Computed values

monoclinic InCr5Se8 [C2/m, No. 12] was studied in r²SCAN, where its energy of formation equals -0.8 eV/atom.
Within r²SCAN, ScPd3Sn [Cmcm] is found to have an energy of formation of -0.8 eV/atom.
AlGaBr6 [Fm-3m] was studied in r²SCAN, where its energy of formation equals -0.8 eV/atom.
Within r²SCAN, Hf2CuGa [Amm2] is found to have an energy of formation of -0.4 eV/atom.